Simulation summary

At the B3LYP level, CaSmAlTiO6 in Pc (remark: 4f moments left out) shows a net magnetic moment of 0.00 μB/formula unit.
According to r2SCAN+U, MnRbO2 in I-42d has a magnetic moment of 4.0 μB/formula unit.
At the DFT (PBEsol) level, VTiHf2O8 in Immm (remark: another spin order may be lower) shows a magnetic moment of 1.00 μB/formula unit.
At the HSEsol level, SnCu2SiO6 in Pmm2 (remark: not the ground state) shows a magnetic moment per formula unit of 2.0 μB.
At the r2SCAN meta-GGA level, YScO3 in P63cm shows a magnetic moment per formula unit of 0.00 μB.
At the HSE06 hybrid DFT level, ZnCdO2 in R-3m shows a magnetic moment per formula unit of 0.00 μB.
At the r2SCAN meta-GGA level, NaCaZrTaO6 in P21 shows a magnetic moment of 0.00 μB per formula unit.
According to r2SCAN+rVV10, CuYTe2 in P3m1 has a magnetic moment of 0.00 μB/formula unit.
According to OFR2, RhCo in Amm2 (remark: another spin order may be lower) has a total spin moment per formula unit of 2.23 μB.
According to r2SCAN meta-GGA, Ti5S4 in I4/m has a total magnetic moment per formula unit of 0.00 μB.
According to rMS-RPBEl, wolframite-type MoNiO4 in P2/c (remark: not the ground state) has a total spin moment of 2.00 μB/formula unit.
According to DFT (PBEsol), V3Mn6ZnCd2 in Cmmm (remark: doubtful; another spin order may be lower) has a net moment per formula unit of 9.00 μB.
At the HSE06 hybrid DFT level, Ba3SiO in P63/mmc shows a total magnetic moment of 0.00 μB per formula unit.
At the r2SCAN meta-GGA level, La6N5 in C2/m shows a net moment of 1.1 μB/formula unit.
According to optB88-vdW, CuNiCoAl in Pmmm (remark: another spin order may be lower) has a magnetic moment of 0.70 μB/formula unit.
According to HSE06 hybrid DFT, Sr7Bi16CuO48 in C2/m (remark: the magnetic order is undecided) has a net magnetic moment of 1.00 μB per formula unit.
At the PBE0 level, PdMgCsF5 in Imma shows a magnetic moment of 0.00 μB/formula unit.
According to DFT (PBE), KPF6 in R-3m has a net moment m per formula unit of 0.00 Bohr magnetons.
According to r2SCAN+rVV10, CuIn5Te8 in P-42m has a total magnetic moment per formula unit of 0.00 μB.
At the DFT-LDA level, VHf3O8 in Amm2 (remark: another spin order may be lower) shows a total magnetic moment of 1.00 μB per formula unit.
According to r2SCAN+rVV10, Rb2U3O14Te2 in P-1 has a net magnetic moment of 0.00 μB/formula unit.
According to AM05+SOC, CuB2SiO6 in R-3 (remark: another spin order may be lower) has a total spin moment of 1.00 μB per formula unit.
At the r2SCAN meta-GGA level, Ga3PtFe2 in P4/mmm (remark: doubtful: it relaxed to a cell whose proportions differ from the given one's by over 8%; another spin order may be lower) shows a net moment per formula unit of 4.31 μB.
According to HSE06 hybrid DFT, SnGe5Si4 in P2_1 has a net magnetic moment of 0.00 μB/formula unit.
At the DFT-LDA level, L12 GaFe3 shows a magnetic moment per formula unit of 6.65 μB.
At the r2SCAN meta-GGA level, CoPb2 in I4/mcm shows a total spin moment of 0.00 μB/formula unit.
At the r2SCAN+rVV10 level, WMg3O6 in I4/mmm shows a total spin moment per formula unit of 0.00 μB.
At the r2SCAN meta-GGA level, W2Lu2Ba3O12 in P-4m2 shows a total spin moment of 0.00 μB/formula unit.
According to r2SCAN+U, Co2Rb3O5 in Cm (remark: the magnetic order is undecided) has a total spin moment of 1.0 μB per formula unit.
According to r2SCAN meta-GGA, NbHf3H8 in Pm-3m has a net magnetic moment of 0.00 μB per formula unit.
At the DFT (PBE) level, BiPtDy in F-43m (remark: other calculations of this phase find no net moment) shows a magnetic moment per formula unit of 5.04 μB.
At the r2SCAN+rVV10 level, AuBiBr6 in P-1 shows a net magnetic moment of 0.00 μB per formula unit.